YRuRhSn [F-43m] | DFT (r2SCAN) | volume of the conventional unit cell 285.0 Å³ | number of formula units Z 4 | volume per atom 17.81 Å³
ordered Sn0.5Ge2.5C [Pmm2] | DFT (r2SCAN) | cell volume (8 atoms) 145.4 Å³
Sn4Ni [Ccce] | PET-OMat-S (machine-learned potential) | unit cell volume (20 atoms) 467.3 Å³
AgPt3Fe2 [P4/mmm] | DFT (r2SCAN) | volume of the conventional unit cell (6 atoms) 88.14 Å³ | volume per atom 14.69 Å³
CdRbP [P6_3/mmc] | GAM | conventional cell volume (Z = 2) 189.8 Å³
AuCuCs2C4 [P4/mmm] | PET-MAD-S 1.6+D3(BJ) (machine-learned potential) | volume of the conventional unit cell 228.8 Å³ | number of atoms in the cell 8 | volume per atom 28.60 Å³
NaRbK2OI2 [I4mm] | SCAN+rVV10 | cell volume (14 atoms) 465.1 Å³
FeNi6Pt2 [C2/m] | DFT (r2SCAN) | cell volume 214.0 Å³ | number of atoms in the cell 18